First-principles data

| formula | space group | method | remark | result |
|---|---|---|---|---|
| PbGeAs2O8 | C2/m | hybrid DFT (HSE06) | - | conventional cell volume 325.0 Å³; number of atoms in the cell 24; volume per atom 13.54 Å³ |
| Sc$_3$Ga | P6$_3$/mmc, No. 194 | PET-OMat-S (machine-learned potential) | - | volume of the conventional unit cell (8 atoms) 170.1 Å³ |
| MnFe$_2$CoPt$_2$ | P2/m, No. 10 | PET-OMat-S (machine-learned potential) | - | cell volume 81.08 Å³; number of atoms in the cell 6 |
| Sr$_3$InO | Pm-3m, No. 221 | DFT (LDA) | - | unit-cell volume 130.5 Å³; number of atoms in the cell 5; volume per atom 26.11 Å³ |
| LaPtPdIn | P63mc | r2SCAN+SOC | - | cell volume V 176.1 Å³; number of formula units Z 2 |
| Ta3VBC3 | Cmcm | DFT (PBEsol) | - | cell volume 335.4 Å³; number of formula units Z 4 |
| Rh$_2$AgGa$_2$ | P4/mbm, No. 127 | DFT (r2SCAN) | - | cell volume (10 atoms) 147.7 Å³ |
| La$_3$Ag$_3$Ga$_6$Al$_2$In | F222, No. 22 | DFT (PBEsol) | - | conventional cell volume 1218 Å³; number of atoms in the cell 60; volume per atom 20.30 Å³ |
| InAl4BiSb4 | Cm | DFT (r2SCAN) | - | unit cell volume (20 atoms) 620.9 Å³ |
| YRu3Si2 | P6/mmm | DFT (PBEsol) | - | volume of the unit cell 94.29 Å³; number of atoms in the cell 6 |
| Sc$_2$CuS | Cmcm, No. 63 | DFT (r2SCAN) | - | volume of the unit cell 283.8 Å³; number of formula units Z 4 |
| Ti$_5$FeN$_6$ | C2/m, No. 12 | DFT (PBEsol) | not the ground state | unit cell volume (24 atoms) 222.0 Å³; volume per atom 9.251 Å³ |
| alpha-PdSn$_2$ | - | PBE0 | - | cell volume V 1040 Å³; number of formula units Z 16 |
| BaRh$_3$Al$_2$ | P6/mmm, No. 191 | DFT (PBEsol) | - | unit-cell volume (6 atoms) 107.3 Å³ |
| ScCu2Sn2 | I4/mmm | DFT (r2SCAN) | - | volume of the unit cell (Z = 2) 193.6 Å³; volume per atom 19.36 Å³ |
| tin monocarbide (SnC) | P6$_3$mc, No. 186 | DFT (PBE) | - | cell volume 131.5 Å³; number of formula units Z 4 |
| C$_{13}$H$_{13}$NO | P-1, No. 2 | r2SCAN+rVV10 | - | volume of the conventional unit cell (56 atoms) 486.6 Å³ |
| PbGe$_3$ | P-4m2, No. 115 | SevenNet-l3i5 (machine-learned potential) | - | unit cell volume 113.3 Å³; number of atoms in the cell 4; volume per atom 28.33 Å³ |
| NbRh$_2$Fe | P4/mmm, No. 123 | DFT (r2SCAN) | - | unit-cell volume (Z = 1) 58.60 Å³; volume per atom 14.65 Å³ |
| Mg$_2$Y$_2$ZnAu$_3$ | I4mm, No. 107 | DFT (r2SCAN) | - | volume of the unit cell (16 atoms) 325.3 Å³ |
| La$_2$Mn$_3$Al$_9$ | Cmcm, No. 63 | DFT (PBE) | - | volume of the unit cell (Z = 4) 1013 Å³ |
| Mn$_2$FeCoC$_4$ | I-4, No. 82 | MACE-MPA-0 (machine-learned potential) | - | unit cell volume 147.8 Å³; number of formula units Z 2 |
| CsNiCoF$_7$ | P4mm, No. 99 | r2SCAN+U | - | cell volume V 147.9 Å³; number of formula units Z 1 |
| Sc2NO | C2/c | MACE-MPA-0 (machine-learned potential) | - | cell volume V 359.8 Å³; number of atoms in the cell 32 |
| Mg$_2$HgI$_4$ | R-3m, No. 166 | vdW-DF2 | - | volume of the unit cell (hexagonal axes) 827.3 Å³; number of atoms in the cell 21 |
| Y2Cu2O2(OH)SeS | R-3m | r2SCAN+D4 | - | unit cell volume (hexagonal axes, Z = 6) 885.6 Å³; volume per atom 14.76 Å³ |
| GaAl$_3$As$_4$ | P-43m, No. 215 | DFT (LDA) | - | unit cell volume 179.2 Å³; number of atoms in the cell 8 |
| AlB2-type niobium diboride | - | r2SCAN+rVV10 | - | volume of the conventional unit cell 27.95 Å³; number of atoms in the cell 3; volume per atom 9.316 Å³ |
| WSnTe4 | P3m1 | rVV10 | - | cell volume V 183.1 Å³; number of atoms in the cell 6; volume per atom 30.51 Å³ |
| MgGa4 | I4/m | DFT (PBE) | - | unit cell volume (10 atoms) 189.7 Å³; volume per atom 18.97 Å³ |
| CdScAu | P-62m, No. 189 | r2SCAN+SOC | - | volume of the conventional unit cell 178.9 Å³; number of formula units Z 3; volume per atom 19.88 Å³ |
| RhPtP | F-43m, No. 216 | DFT (PBEsol) | - | conventional cell volume (Z = 4) 173.0 Å³ |